The (10-10) facet of Sc₃Si₂Zn₄ (space group P-62m, hexagonal) (film thickness 5.6 Å) was studied in HISS (remark: doubtful), where its work function equals 3.53 eV.

BaCdPo₂ (space group Pnma, orthorhombic) was studied in HSE06+D3, where its net magnetic moment equals 0.00 μB/atom.